Simulation summary

With PBEsol+DMFT, we obtain for TiTaGe (P4/nmm, #129) an electronic heat capacity coefficient γ of 4.908 mJ/(mol K²).
Calculations on Bi6GaO12 (R-3) with DFT (r2SCAN) yield an energy above hull of 141 meV/atom, a cohesive energy of 3.84 eV/atom, a states at Fermi level of 0.56 per eV per atom, an unenhanced Sommerfeld coefficient of 24.9 mJ/(mol K²), a density of 9.16 g/cm³ and a formation energy with spin-orbit coupling of -1.022 eV/atom.
With DFT (r2SCAN), we obtain for La4Ge3 (I-43d, #220) a vibrational entropy (50 K) of 49.0 J/(mol K), a vibrational entropy (100 K) of 130.2 J/(mol K), a vibrational entropy (200 K) of 238.7 J/(mol K), a vibrational entropy (298 K) of 305.9 J/(mol K), a vibrational entropy (600 K) of 426.3 J/(mol K) and a vibrational entropy (1000 K) of 515.2 J/(mol K).
Calculations on Ti4RuAg (P4/mmm) with DFT (r2SCAN) yield an energy above hull of 15 meV/atom, a cohesive energy of 4.94 eV/atom, a states at Fermi level of 0.47 per eV per atom, an unenhanced Sommerfeld coefficient of 6.66 mJ/(mol K²) and a density of 6.84 g/cm³.